DFT results

Q: What does r2SCAN with HSE06 band edges give for a H interstitial (H_i) in beta-trigermanium tetranitride in P63/m, no. 176 (Δμ at the growth limit of lowest defect ΔH_f)?
A: The midgap formation energy is 0.67 eV.

Task: estimate the r2SCAN+rVV10 with HSE06 band edges result for F on Se's site in Ag3SbSe2S2 in C2 (in the growth that favours it most).
Answer: midgap formation energy 1.11 eV

Task: estimate the r2SCAN with HSE06 band edges result for Ba vacancy in Ba3NF3 in P21/m (site 2e at 0.22 0.25 0.92, in equilibrium with the phases into which the crystal would decompose) (remark: further charges may be stable).
Answer: midgap formation energy 2.51 eV

Q: What does r2SCAN with HSE06 band edges give for Ni replacing In (Ni_In) in indium orthovanadate in Cmcm, no. 63 (Δμ at the growth limit of lowest defect ΔH_f)?
A: The midgap formation energy is 0.86 eV.